Simulation summary

## MgCd2TeO6 (Fm-3m)
r2SCAN results
cell volume (Z = 4): 466.7 Å³